## ordered W0.5Mo0.5N (P3m1)
PET-MAD-S 1.6 (machine-learned potential) results
remark: without LO-TO splitting
top optical phonon: 728 cm-1